Calculated properties

tetragonal RuMnCoO$_6$ (P4$_2$nm) by r²SCAN+U -> Mn quadrupolar coupling constant C$_Q$ (absolute value) 29.1 MHz, max. NQR freq. (Mn) 8.12 MHz, V$_{zz}$(Ru) 19.3 ×10²¹ V/m², Ru-site field-gradient asymmetry parameter 1, Ru quadrupolar coupling constant C$_Q$ (absolute value) 215 MHz, max. NQR freq. (Ru) 56.9 MHz
monoclinic SnLaRbS$_4$ (P2$_1$/m) by r²SCAN+rVV10 -> La quadrupolar coupling constant C$_Q$ (absolute value) 51.9 MHz, max. NQR freq. (La) 10.0 MHz, V$_{zz}$(Sn) -5.97 ×10²¹ V/m², Sn-site field-gradient asymmetry parameter 0.47
orthorhombic MoMg$_2$SrN$_4$ (Pmn2$_1$) by r2SCAN -> Mg quadrupolar coupling constant C$_Q$ (absolute value) 4.57 MHz, max. NQR freq. (Mg) 1.37 MHz, V$_{zz}$(Mo) -6.16 ×10²¹ V/m², Mo-site field-gradient asymmetry parameter 0.40, Mo quadrupolar coupling constant C$_Q$ (absolute value) 3.28 MHz, max. NQR freq. (Mo) 0.954 MHz
monoclinic Al$_2$NiCl$_8$ (C2/c) by r²SCAN+U+rVV10 -> Al quadrupolar coupling constant C$_Q$ (absolute value) 6.20 MHz, max. NQR freq. (Al) 1.75 MHz
orthorhombic ScMg$_2$PN$_4$ (Pmn2$_1$) by r2SCAN -> Sc quadrupolar coupling constant C$_Q$ (absolute value) 21.4 MHz, max. NQR freq. (Sc) 4.17 MHz, V$_{zz}$(P) 0.54 ×10²¹ V/m², P-site field-gradient asymmetry parameter 0.72
hexagonal MoTaSe$_2$S$_2$ (P$\bar{6}$m2) by r²SCAN+rVV10 -> Mo quadrupolar coupling constant C$_Q$ (absolute value) 3.76 MHz, max. NQR freq. (Mo) 1.13 MHz, V$_{zz}$(Se) -10.3 ×10²¹ V/m², Se-site field-gradient asymmetry parameter 0.00, V$_{zz}$(S) -3.18 ×10²¹ V/m², S-site field-gradient asymmetry parameter 0.00
2H-GaSb by r²SCAN+rVV10 -> Sb quadrupolar coupling constant C$_Q$ (absolute value) 22.0 MHz, max. NQR freq. (Sb) 6.60 MHz
tetragonal PtZnSr$_2$O$_6$ (I4/m) by r2SCAN -> Zn quadrupolar coupling constant C$_Q$ (absolute value) 6.40 MHz, max. NQR freq. (Zn) 1.92 MHz